DFT results

Formula  Space group  Method  Result
NaCaTlSi  F-43m, no. 216  r²SCAN  cell volume (16 atoms) 394.9 Å³; volume per atom 24.68 Å³
Ge2Si3C5  R3m  PBEsol  cell volume (hexagonal axes) 328.2 Å³; number of atoms in the cell 30